DFT results

We ran r²SCAN+rVV10 on tetragonal Cs$_2$RbSr$_2$Cl$_7$ (No. 139) and found that its E$_{form}$ is -2.58 eV atom⁻¹.

When monoclinic C$_{32}$H$_{24}$N$_2$O$_8$Rh$_2$ (No. 12) is calculated with r²SCAN+rVV10, the E$_{form}$ is -0.22 eV atom⁻¹.

We ran r²SCAN+rVV10 on rhombohedral Bi$_6$MnSe$_{10}$ (No. 166) and found that its E$_{form}$ is -0.49 eV atom⁻¹.

When monoclinic ZnGaGeN$_3$ (No. 4) is calculated with DFT-r2SCAN, the E$_{form}$ is -0.42 eV atom⁻¹.

When rhombohedral MgVN$_2$ (No. 166) (FM) is calculated with DFT-r2SCAN (remark: doubtful), the E$_{form}$ is -1.17 eV atom⁻¹.

When orthorhombic Rb$_2$Cu$_2$SSe (No. 38) is calculated with AM05 (remark: doubtful: it includes the strain energy of another functional's geometry), the E$_{form}$ is -0.67 eV atom⁻¹.

When tetragonal Ca$_3$Zr$_4$As$_3$ (No. 129) is calculated with DFT-r2SCAN, the E$_{form}$ is -0.95 eV atom⁻¹.

We ran DFT (LDA) on tetragonal CsO$_2$ (No. 139) and found that its E$_{form}$ is -1.12 eV atom⁻¹. When CsO2 (I4/mmm) is measured, the formation enthalpy is -289.5 kJ/mol (single crystal, 298 K).

We ran DFT-r2SCAN on rhombohedral Co$_3$Zn$_2$ (No. 166) and found that its E$_{form}$ is 0.04 eV atom⁻¹.

We ran DFT-r2SCAN on orthorhombic CuAl (No. 19) and found that its E$_{form}$ is -0.14 eV atom⁻¹. Measurements on CuAl (C2/m) find a formation enthalpy of -9.8 kcal/mol (298 K).

When rhombohedral Sr$_2$CuO$_2$Br (No. 166) is calculated with DFT-r2SCAN, the E$_{form}$ is -2.29 eV atom⁻¹.

We ran RPBE on tetragonal BaMn$_2$Sb$_2$ (No. 139) and found that its E$_{form}$ is -0.48 eV atom⁻¹.

When cubic Mg$_3$Bi (No. 221) is calculated with DFT-r2SCAN, the E$_{form}$ is -0.11 eV atom⁻¹.

We ran r²SCAN+SOC on trigonal VHfMoC$_3$ (No. 164) and found that its E$_{form}$ is -0.52 eV atom⁻¹.

We ran DFT-r2SCAN on Ta6V2Os8Ir8Zn8H (P1) (no spin) and found that its E$_{form}$ is -0.38 eV atom⁻¹.

We ran DFT-r2SCAN on CsF<sub>5</sub>PdZn (Imma, No. 74) and found that its E$_{form}$ is -2.31 eV atom⁻¹.

We ran DFT-r2SCAN on trigonal K$_3$Li$_2$HgF$_9$ (No. 164) and found that its E$_{form}$ is -2.41 eV atom⁻¹.

When PtGaAl (F-43m) is calculated with DFT-r2SCAN, the E$_{form}$ is -0.81 eV atom⁻¹.

When triclinic Mg$_3$ZnGa (No. 1) is calculated with DFT-r2SCAN, the E$_{form}$ is -0.05 eV atom⁻¹.

When tetragonal NbCu (No. 123) is calculated with DFT-r2SCAN, the E$_{form}$ is 0.09 eV atom⁻¹.

We ran DFT-r2SCAN on Gd6NiTe2 (P-62m) and found that its E$_{form}$ is -0.79 eV atom⁻¹.

When orthorhombic W$_3$Ru$_3$Pt$_2$ (No. 47) is calculated with DFT-r2SCAN, the E$_{form}$ is -0.14 eV atom⁻¹.

We ran DFT-r2SCAN on tetragonal CaIrSb$_2$ (No. 129) and found that its E$_{form}$ is -0.63 eV atom⁻¹.

When alpha-GeSe is calculated with PET-OMat (a learned potential that was trained on PBE), at its own relaxed structure and not DFT's, the E$_{form}$ is -0.23 eV atom⁻¹. When it is measured, the formation enthalpy is -50.3 kJ/mol (298.15 K).